DFT results

According to HSE06, a freestanding sheet of PtTe2 has a theoretical energy band gap of 1.14 eV.
According to HSE06, Rb2SnO2 (P212121) has a theoretical energy band gap of 3.08 eV.